Computed values

Formula; Symmetry; Functional; Remark; Result
Cu2Al2Te3S; C2, monoclinic; r2SCAN and r2SCAN+rVV10; signs depend on the cell's orientation; "ionic Pockels coefficient r63 -0.35 pm/V; ionic Pockels coefficient r52 -0.28 pm/V; ionic Pockels coefficient r41 -0.21 pm/V; ionic Pockels coefficient r43 -0.39 pm/V; ionic Pockels coefficient r32 -0.20 pm/V; ionic Pockels coefficient r12 0.54 pm/V"
Mg2Cd2TeSe3; C2, monoclinic; r2SCAN and r2SCAN+rVV10; signs depend on the cell's orientation; "ionic Pockels coefficient r61 -0.44 pm/V; ionic Pockels coefficient r43 0.26 pm/V; ionic Pockels coefficient r32 0.25 pm/V; ionic Pockels coefficient r12 -0.29 pm/V; ionic Pockels coefficient r41 0.46 pm/V; ionic Pockels coefficient r52 0.21 pm/V"
AgMgVO4; I-4; DFT-r2SCAN; signs depend on the cell's orientation; "ionic Pockels coefficient r13 6.17 pm/V; ionic Pockels coefficient r41 0.37 pm/V; ionic Pockels coefficient r51 2.99 pm/V; ionic Pockels coefficient r63 -0.85 pm/V"
NaZn(CO3)(OH); Pc, monoclinic; DFT-r2SCAN; signs depend on the cell's orientation; "ionic Pockels coefficient r23 2.14 pm/V; ionic Pockels coefficient r42 1.35 pm/V; ionic Pockels coefficient r33 -1.62 pm/V; ionic Pockels coefficient r62 1.02 pm/V; ionic Pockels coefficient r21 1.04 pm/V; ionic Pockels coefficient r13 0.98 pm/V"
Na3ReO5; P3_121, trigonal; DFT-r2SCAN; signs depend on the cell's orientation; "ionic Pockels coefficient r41 1.20 pm/V; ionic Pockels coefficient r11 0.28 pm/V"
Zn2Ga2O5; R3m; DFT-r2SCAN; signs depend on the cell's orientation; "ionic Pockels coefficient r33 0.08 pm/V; ionic Pockels coefficient r22 -0.24 pm/V; ionic Pockels coefficient r13 -0.04 pm/V; ionic Pockels coefficient r51 -0.01 pm/V"
BiMg2GaO6; R3, rhombohedral; DFT-r2SCAN; signs depend on the cell's orientation; "ionic Pockels coefficient r13 2.76 pm/V; ionic Pockels coefficient r11 -0.22 pm/V; ionic Pockels coefficient r22 -0.01 pm/V; ionic Pockels coefficient r33 1.50 pm/V; ionic Pockels coefficient r51 0.11 pm/V; ionic Pockels coefficient r41 0.10 pm/V"